Calculated properties

Crystal	Space group	Case	Method	ħω_p (Drude) [eV]
Pt3Sc2Si2	Pbam, #55	wavelength: 633, thickness: 10	r²SCAN, from the optical spectrum	1.92